Computed values

Y2P [P-3m1] by r2SCAN+rVV10 → strain ε of the layer when freed from the bulk -0.9 %, interlayer distance in the bulk crystal 6.31 Å, shortest distance between atoms in adjacent layers 3.87 Å